Computed values

| Crystal | Space group | Method | Result |
|---|---|---|---|
| IrS2 (iridium sulfide) | #62 | r²SCAN+rVV10 | volume of the conventional unit cell (12 atoms) 217.9 Å³; volume per atom 18.16 Å³ |
| TaMoSi (tantalum molybdenum silicide) | #62 | PET-OMat-S (machine-learned potential) | conventional cell volume (12 atoms) 186.2 Å³ |